Task: estimate the HSE06 hybrid DFT result for oxygen incorporated on the nitrogen sublattice (ON) in Hf₂N₂Se (space group P6₃/mmc).
Answer: transition level above valence band (+1/0) 1.46 eV and transition level below conduction band (+1/0) 0.01 eV

Q: What does HSE06 hybrid DFT give for aluminum incorporated on the germanium sublattice (AlGe) in CdGeN₂ (space group I4̄2d) (remark: further charges may be stable)?
A: The transition level above valence band (0/-1) is 0.41 eV and the transition level below conduction band (0/-1) is 1.61 eV.

Q: What does r²SCAN with HSE06 band edges give for Ba vacancy in Ba2GeO4 (space group P21/c) (site 4e at 0.32 0.66 0.58)?
A: The transition level above valence band (-1/-2) is 1.62 eV and the transition level below conduction band (-1/-2) is 4.21 eV.

In experiments on SnO2 (rutile, P42/mnm), the defect level below the conduction band is 0.12 eV (for Cl, donor).
Task: estimate the HSE06 hybrid DFT result for Cl on O's site in rutile SnO2 (space group P42/mnm) (remark: further charges may be stable).
Answer: transition level above valence band (+1/0) 2.82 eV and transition level below conduction band (+1/0) 0.03 eV